Calculated properties

At the r²SCAN level, the (101) facet of IrCaGe3 (#107) (outermost layer Ca, subsurface Ge) shows a workfunction of 2.80 eV.

According to LDA, the (110) facet of GaBa5 (#123) (8.8 Å film) has a workfunction of 1.21 eV.

At the r²SCAN level, the (0001) surface of TiCrP (P-62m) (ending in Ti3P over Cr3P2) shows a workfunction of 3.52 eV.

At the r²SCAN level, the (100) surface of Ba4GaO (P21/m) shows a workfunction of 2.52 eV.

According to r²SCAN, the (001) facet of Al3Sc4Y2C3 (#15) (outermost layer Y, subsurface 2 Sc) has a workfunction of 4.00 eV.

At the mBEEF level, a thin (110)-oriented layer of Cu2Nb (about 10 Å thick ({100} on the underlying cubic axes)) shows a workfunction of 4.24 eV.

At the r²SCAN level, the (01-12) facet of Fe5Si (#164) shows a workfunction of 4.75 eV.

At the r²SCAN level, the (11-26) facet of Pd7Nb6 (#166) shows a workfunction of 4.36 eV.

According to r²SCAN, the (10-11) facet of Al5Ag2 (#166) has a workfunction of 4.28 eV.

According to r²SCAN+rVV10, the (0001) facet of Sn4TlSe8 (#166) has a workfunction of 4.16 eV.

According to r²SCAN+rVV10, the (0001) facet of ordered Ga0.5Al0.5Sb0.5As0.5 (#160) (outermost layer Sb, subsurface Al) has a workfunction of 5.96 eV.

At the r²SCAN+D3(BJ) level, the (010) surface of CuSbSe (Pnma) (8.2 Å film) shows a workfunction of 4.95 eV.